Simulation summary

1. clinopyroxene ZnSiO3 (C2/c), P on Si's site: r²SCAN with HSE06 band edges emission width at 300 K (hole capture at charge 0) 0.76 eV
2. monoclinic AgAuO2 (P21/c), N substituting for O: r²SCAN with HSE06 band edges emission width at 300 K (hole capture at charge -1) 0.22 eV
3. orthorhombic CdCs2Se8Sn3 (P212121), vacancy on the Cs sublattice, position 4a, x/a = 0.25, y/b = 0.88, z/c = 0.05: r²SCAN+rVV10 with HSE06 band edges (remark: further charges may be stable) emission width at 300 K (electron capture at charge 0) 0.43 eV
4. 4H-silicon carbide, vanadium substituting for C, position 2a, x/a = 0, y/b = 0, z/c = 0.19: DD-RSH-CAM emission width at 300 K (electron capture at charge +2) 0.40 eV